Calculated properties

BEEF-vdW run on Nb₃MoRu₂ in P4/mmm, -2% biaxial strain in the (001) plane finished: volume = 16.0 Å³/atom
PET-MAD-S 1.6 (machine-learned potential) run on Ta₂VMo₅ in I4/mmm (remark: without LO-TO splitting) finished: highest zone-center phonon = 246 cm-1
HSE06 + SOC run on ordered GeSe₁.₅S₀.₅ in Cm, holes in the valence band finished: Seebeck coefficient at 300 K (doping 1e+18 per cm³) = 551 μV/K, Seebeck coefficient at 300 K (doping 1e+19 per cm³) = 360 μV/K, Seebeck coefficient at 300 K (doping 1e+20 per cm³) = 206 μV/K, Seebeck coefficient at 300 K (doping 1e+21 per cm³) = 96 μV/K
r²SCAN with HSE06 band edges run on scheelite-type YVO4 in I41/a, Mg on Y's site (remark: further charges may be stable) finished: unpaired electrons (charge 0) = 1, unpaired electrons (charge -1) = 0.00
DFT-r2SCAN run on antiperovskite Ca₃SnO in Pm3̄m finished: mean Bader basin volume (Ca) = 14.4 Å³, mean Bader basin volume (Sn) = 52.5 Å³, mean Bader basin volume (O) = 16.2 Å³
DFT-r2SCAN run on KBiSe2 in R3m, at 3 GPa finished: lowest optical phonon at the zone centre (negative if imaginary) = 70.24 cm⁻¹, mean electronic relative permittivity = 8.205, long-wavelength refractive index (mean over directions) = 2.864
r²SCAN+rVV10 run on Y4BiP2 in Cmcm finished: elastic constant (C11) = 139 GPa, elastic constant (C12) = 55.1 GPa, elastic constant (C13) = 37.2 GPa, elastic constant (C22) = 106 GPa, elastic constant (C23) = 59.4 GPa, elastic constant (C33) = 122 GPa
DFT-r2SCAN run on ordered Hf₀.₂₅Ti₀.₇₅P in P3m1 finished: absorption of a small sphere in water (400 to 700 nm) = 15 μm²/μm³, absorption of a small sphere in water (700 to 1350 nm) = 5.0 μm²/μm³
HSE06 + SOC run on BiRhS in P2₁3 finished: undoped conductivity over relaxation time (600 K) = 0.014 ×10¹⁸ per Ω m s, undoped conductivity over relaxation time (900 K) = 0.27 ×10¹⁸ per Ω m s
PBEsol+DMFT run on TaVWSi₆ in Fmm2 finished: largest lasting moment of a d shell in the paramagnet = 0.140 μB, largest instantaneous moment of a d shell = 1.834 μB, mass enhancement of the quasiparticles = 1.099
DFT-r2SCAN run on Pd₄CuSb in Cmmm finished: quadrupole coupling size (Sb) = 13.9 MHz, highest NQR line (Sb) = 3.73 MHz
rVV10 run on SbS₂ in C2/m, freestanding sheet, 2 layers finished: cleavage energy = 0.59 J/m2
DFT-r2SCAN run on MnPt₇Sb₂ in I4/mmm finished: mean Bader basin volume (Mn) = 9.7 Å³, mean Bader basin volume (Pt) = 19.0 Å³, mean Bader basin volume (Sb) = 16.8 Å³
rev-vdW-DF2 run on K2CdCl4 in C2/m finished: calculated widest gap near the Fermi level = 3.523 eV, calculated gap between filled and empty levels = 3.523 eV
DFT-r2SCAN run on Sr₂CaGeO in P4/mmm finished: field gradient Vzz (O) = 1.51 ×10²¹ V/m², field gradient's asymmetry (O) = 0.00, quadrupole coupling size (O) = 0.937 MHz, highest NQR line (O) = 0.281 MHz
DFT-r2SCAN run on NaTbSi2O6 in P21/c finished: field gradient Vzz (Na) = 1.18 ×10²¹ V/m², field gradient's asymmetry (Na) = 0.45, quadrupole coupling size (Na) = 2.96 MHz, highest NQR line (Na) = 1.53 MHz
DFT-r2SCAN run on ErMoB₃ in P2₁/m finished: field gradient Vzz (Mo) = -3.70 ×10²¹ V/m², field gradient's asymmetry (Mo) = 0.26, quadrupole coupling size (Mo) = 1.97 MHz, highest NQR line (Mo) = 0.583 MHz
r²SCAN with HSE06 band edges run on β-Lu₂Si₂O₇, Lu interstitial, in the growth that favours it most (remark: further charges may be stable) finished: formation energy with Fermi level in mid gap = 1.86 eV
DFT-r2SCAN run on Ba₃Rh₂In₃ in Cmcm finished: reflectance (450 nm) = 52 %, reflectance (550 nm) = 53 %, reflectance (633 nm) = 56 %, reflectance (650 nm) = 56 %
r²SCAN + SOC run on LuSBr in Pmmn, electron transport finished: Seebeck coefficient at 900 K (doping 1e+18 per cm³) = -750 μV/K, Seebeck coefficient at 900 K (doping 1e+19 per cm³) = -552 μV/K, Seebeck coefficient at 900 K (doping 1e+20 per cm³) = -357 μV/K, Seebeck coefficient at 900 K (doping 1e+21 per cm³) = -179 μV/K
DFT-r2SCAN run on Ag₃ZnCr₈Se₁₆ in R3m finished: bulk modulus = 73 GPa
DFT-r2SCAN run on anticotunnite Li₂S finished: shear modulus = 22.6 GPa, Young's modulus = 57.3 GPa, Poisson ratio = 0.27, density = 1.77 g/cm³, hydrostatic bulk modulus = 41.6 GPa, universal anisotropy index = 2.6 [expt.: bulk modulus 137 GPa (anti-PbCl2 type); Li2S (Fm-3m): density 1.7 g/cm³]
DFT-r2SCAN run on Y₂In₃Ga₂ in Cmmm finished: electrons per atom (filled shells, Y 4d) = 2.1, band centre from the Fermi level (filled shells, Y 4d) = -1.90 eV, electrons per atom (filled shells, In 5s) = 1.1, band centre from the Fermi level (filled shells, In 5s) = -5.28 eV, electrons per atom (filled shells, In 5p) = 1.9, band centre from the Fermi level (filled shells, In 5p) = -2.90 eV
r²SCAN+rVV10 run on C₈H₁₂Cl₆N₄O₂Re in P2₁/c finished: formation energy = -0.45 eV/atom